Computed values

At the r²SCAN level, F2K3NaO6P2 (P-3m1, no. 164) shows a field gradient Vzz (Na) of -0.47 ×10²¹ V/m², a field gradient's asymmetry (Na) of 0.00, a quadrupole coupling size (Na) of 1.17 MHz, a highest NQR line (Na) of 0.586 MHz, a field gradient Vzz (P) of 9.39 ×10²¹ V/m² and a field gradient's asymmetry (P) of 0.00.